tin disulfide in P6_3/mmc, temperature: 600, doping: 20
functional: DFT (r2SCAN)
ratio of best-axis to polycrystalline power factor (n-type): 1.40

CdI2-type tin diselenide
functional: DFT (r2SCAN)
ratio of best-axis to polycrystalline power factor (n-type): 1.29

rutile SnO2 in P42/mnm, temperature: 600, doping: 20
functional: DFT (r2SCAN)
ratio of best-axis to polycrystalline power factor (n-type): 1.13